Within OFR2, the V_{F}^{0} defect (site 2 of 2) in CaIrO3-type NaNiF3 (30-atom host supercell) (remark: not the ground state) is found to have a calculated widest gap near the Fermi level of 1.094 eV and a calculated gap between filled and empty levels of 1.094 eV.
Within r2SCAN, Ba3Sc2O6 (space group I4/mmm) (at 300 K) is found to have a lattice thermal conductivity within one 100 nm grain (a) of 4.0 W/(m K), a lattice thermal conductivity within one 100 nm grain (b) of 4.0 W/(m K) and a lattice thermal conductivity within one 100 nm grain (c) of 2.1 W/(m K).
Within r2SCAN, a neutral Pt interstitial in Ir2Pt6GeSi7 (space group Pm) (32-atom cell) is found to have a density of states within about 0.4 eV of the Fermi level of 0.191 states/eV per atom.
Within r2SCAN, Y3Zn2Al (space group P-3m1) is found to have an interband ε2 (0.5 eV) of 17, an interband ε2 (0.75 eV) of 8.3, an interband ε2 (1 eV) of 9.4, an interband ε2 (1.25 eV) of 23, an interband ε2 (1.5 eV) of 26 and an interband ε2 (2 eV) of 22.
Electrons in LaTaS4 (space group I41/amd) was studied in HSE06+SOC, where its Seebeck coefficient at 300 K (doping 1e+18 per cm³) equals -447 μV/K, its Seebeck coefficient at 300 K (doping 1e+19 per cm³) equals -253 μV/K, its Seebeck coefficient at 300 K (doping 1e+20 per cm³) equals -95 μV/K and its Seebeck coefficient at 300 K (doping 1e+21 per cm³) equals -26 μV/K.
Nb3Te2 (space group I4/mmm) was studied in r2SCAN+rVV10, where its barrier to sliding equals 3.77 meV/Å² and its barrier to sliding, at the harder gap if there are two equals 3.77 meV/Å².
Within HSE06, the N_{Se} defect in spinel CdSc2Se4 is found to have a transition level above valence band (0/-1) of 0.04 eV and a transition level below conduction band (0/-1) of 1.31 eV.
Within r2SCAN, ScIrAl2 (space group Cmcm) is found to have a states at the Fermi level per eV per atom of its element (Sc 3d) of 0.82, a states at the Fermi level per eV per atom of its element (Ir 5d) of 0.36 and a states at the Fermi level per eV per atom of its element (Al 3p) of 0.40.
CaB2N2H10 (space group C2) was studied in the RPA on parting layers (on PBEsol's orbitals, with r2SCAN+rVV10's spacing and relaxation), where its exfoliation energy by the RPA equals 11.0 meV/Å².
Within r2SCAN+rVV10, C10H12Co2N2O10 (space group P21/c) is found to have a net moment of 0.00 μB per atom.
Within PBEsol, Cs2ThBr6 (space group Fm-3m) is found to have a mean electronic relative permittivity of 3.275, a long-wavelength refractive index (mean over directions) of 1.810 and a birefringence (extraordinary less ordinary index) of 0.000.
Within r2SCAN, La2Pd4CuAl3 (space group P-4m2) is found to have a mean Bader charge (La) of 1.58 e, a mean Bader charge (Pd) of -1.81 e, a mean Bader charge (Cu) of -0.14 e and a mean Bader charge (Al) of 1.40 e.
The Co_{Ca} defect in β-Ca3N2 was studied in HSE06, where its transition level above valence band (+3/+1) equals 0.46 eV, its transition level below conduction band (+3/+1) equals 1.25 eV, its transition level above valence band (+1/0) equals 0.84 eV, its transition level below conduction band (+1/0) equals 0.87 eV, its transition level above valence band (0/-1) equals 1.55 eV and its transition level below conduction band (0/-1) equals 0.17 eV.
A (100) slab of GaVO4 (space group I-4) (sites: 1) was studied in RPA, on RPBE's structures (remark: relaxed again to a volume 10% larger than its try's), where its adsorption energy of H2O in the RPA equals -1.06 eV, its adsorption energy of NH3 in the RPA equals -1.59 eV and its adsorption energy of H2O less that of NH3 in the RPA equals 0.53 eV.
Within r2SCAN, Y2Au2GeSi (space group P3m1) is found to have a bulk modulus of 98 GPa.
Within r2SCAN+rVV10 with HSE06 band edges, Si on Al's site in LiAlTe2 (space group I-42d) is found to have a unpaired electrons (charge +1) of 0.00, a unpaired electrons (charge 0) of 1 and a unpaired electrons (charge -1) of 0.00.
SmFeSn (space group P4/nmm) was studied in PBEsol, where its energy of formation equals -0.22 eV per atom.
Within r2SCAN+rVV10, Hf2Ta2C3Se2 (space group P-3m1) is found to have a net moment of 0.00 μB per atom.
Within r2SCAN, La3PdGa5O14 (space group P321) is found to have a strongest Raman line of 549 cm-1, a strongest Raman line percent of area of 24, a strongest Raman line efficiency of 220 ×10⁻⁹ per cm per sr, a total Raman efficiency of 930 ×10⁻⁹ per cm per sr and a mean electronic permittivity of 4.25.
an AlAs0.5625Sb0.4375/GaAs0.625Sb0.375 heterostructure, pseudomorphic on InP(110) was studied in HSE06+SOC, where its electron barrier from the first layer into the second equals -0.499 eV, its hole barrier from the first layer into the second equals -0.476 eV, its calculated first layer's gap equals 1.565 eV and its calculated second layer's gap equals 0.589 eV.
BaSbO2Cl (space group Cmcm) was studied in HSE06, where its electronic permittivity equals 3.66, its refractive index equals 1.91, its birefringence equals 0.137, its reflectance below the gap equals 0.098 and its electronic polarisability equals 11.8 Å³ per formula unit.
The (011) surface of CsCuS4 (space group P212121) (ending in Cs over S) was studied in r2SCAN+rVV10, where its outer atoms move out from slab middle (Cs) equals -0.36 Å.
Within r2SCAN, monoclinic PdSe2 (T = 600 K) is found to have a lattice thermal conductivity (a) of 4.0 W/(m K), a lattice thermal conductivity (b) of 2.3 W/(m K) and a lattice thermal conductivity (c) of 5.2 W/(m K).
Within r2SCAN, ScHfAu2 (space group P4/mmm) is found to have a width of hyperbolic range of 0.00 eV and a mean interband ε2 from 800 to 2500 nm of 25.